{"formula": "Sr2Al3Si", "sg": "R-3m", "xc": "r²SCAN", "Sr 4d contribution to N(E_F) in states per eV per Sr atom": 0.37, "Al 3p contribution to N(E_F) in states per eV per Al atom": 0.35, "Si 3p contribution to N(E_F) in states per eV per Si atom": 0.33}
{"formula": "VPdNi2Ge2", "sg": "P4mm", "case": "at 5 GPa", "xc": "PBEsol", "frequency of the lowest Γ-point optical mode (negative values denote imaginary frequencies) [cm-1]": 102.5}
{"formula": "AlAgTeSe", "sg": "I2_12_12_1, orthorhombic", "case": "Se vacancy", "xc": "HSE06", "(2+/0) defect level above the top of the valence band [eV]": 0.67, "(2+/0) defect level below the bottom of the conduction band [eV]": 1.40, "(0/-) defect level above the top of the valence band [eV]": 1.65, "(0/-) defect level below the bottom of the conduction band [eV]": 0.42}
{"formula": "AlLiK2P2", "sg": "Ibam, orthorhombic", "case": "Ba incorporated on the K sublattice", "xc": "DD-RSH-CAM", "remark": "further charges may be stable", "(+/0) defect level above the top of the valence band [eV]": 2.61, "(+/0) defect level below the bottom of the conduction band [eV]": 0.51}
{"formula": "V3OF7", "sg": "C222_1, orthorhombic", "xc": "r²SCAN+U", "a-axis electron effective mass [m_e]": 4.2, "conduction-band effective mass along c [m_e]": 5.2, "conduction-band effective mass along b [m_e]": 32}
{"formula": "Ca3SiN", "sg": "Pm-3m", "xc": "r²SCAN", "reflectance at a wavelength of 450 nm [%]": 25, "reflectance at a wavelength of 550 nm [%]": 18, "reflectance at a wavelength of 633 nm [%]": 11, "reflectance at a wavelength of 650 nm [%]": 11}
{"formula": "Zn6Fe10S21", "sg": "P1", "xc": "r²SCAN", "bulk modulus B [GPa]": 42}
{"formula": "In2Mg4Ba", "sg": "R-3m, rhombohedral", "xc": "r²SCAN", "C11 [GPa]": 74.6, "C12 [GPa]": 25.1, "C13 [GPa]": 16.1, "C33 [GPa]": 56.5, "C44 [GPa]": 17.3, "C14 [GPa]": 12.6}